r²SCAN run on V2RhPt8 (C2/m) finished: V-site μ_spin magnitude (incl. SOC) = 1.06 μB, Rh-site μ_spin magnitude (incl. SOC) = 0.18 μB, net μ_spin (SOC) = 1.72 μB per formula unit
r2SCAN+U run on Tl2NiPu3O12 (P-1, No. 2) finished: Ni-site μ_spin magnitude (incl. SOC) = 1.63 μB, net μ_spin (SOC) = 5.82 μB per formula unit
r²SCAN run on V3MnIr4 (Cmmm, No. 65) finished: Mn-site μ_spin magnitude (incl. SOC) = 3.27 μB, net μ_spin (SOC) = 0.61 μB per formula unit
r2SCAN+U run on RbNpSbO6 (Imma) finished: Np-site μ_spin magnitude (incl. SOC) = 0.97 μB
r2SCAN+rVV10 run on K2Np2VS6 (C2/m, No. 12) finished: Np-site μ_spin magnitude (incl. SOC) = 2.92 μB, V-site μ_spin magnitude (incl. SOC) = 2.23 μB, net μ_spin (SOC) = 8.73 μB per formula unit
r2SCAN+U+rVV10 run on Cs2LiNiI6 (P-3m1) finished: Ni-site μ_spin magnitude (incl. SOC) = 1.45 μB
r2SCAN+U run on CrSbO4 (I41md, No. 109) finished: Cr-site μ_spin magnitude (incl. SOC) = 2.41 μB
r²SCAN run on EuV2PoO8 (I-4m2) finished: Eu-site μ_spin magnitude (incl. SOC) = 6.30 μB, V-site μ_spin magnitude (incl. SOC) = 0.08 μB, net μ_spin (SOC) = 6.67 μB per formula unit
r²SCAN run on TaVIr2 (P4/mmm) finished: V-site μ_spin magnitude (incl. SOC) = 1.41 μB
r²SCAN run on EuThV2O8 (I-4m2, No. 119) finished: Eu-site μ_spin magnitude (incl. SOC) = 6.43 μB, V-site μ_spin magnitude (incl. SOC) = 0.14 μB, net μ_spin (SOC) = 6.98 μB per formula unit
r2SCAN+U+rVV10 run on Tl2MoI2Cl4 (C2/m, No. 12) finished: Mo-site μ_spin magnitude (incl. SOC) = 1.43 μB
r²SCAN run on SrPb2OsO6 (P21/c, No. 14) finished: Os-site μ_spin magnitude (incl. SOC) = 0.87 μB, net μ_spin (SOC) = 1.90 μB per formula unit
r2SCAN+rVV10 run on USn2Cl8 (C2/m, No. 12) finished: U-site μ_spin magnitude (incl. SOC) = 1.75 μB
r²SCAN run on K3Ba2OsO6 (C2/m, No. 12) finished: Os-site μ_spin magnitude (incl. SOC) = 1.39 μB
r²SCAN run on Li3Sc2NpSe6 (C2/m, No. 12) finished: Np-site μ_spin magnitude (incl. SOC) = 3.52 μB
r2SCAN+U run on NiTa2O6 (P321, No. 150) finished: Ni-site μ_spin magnitude (incl. SOC) = 1.69 μB, net μ_spin (SOC) = 0.67 μB per formula unit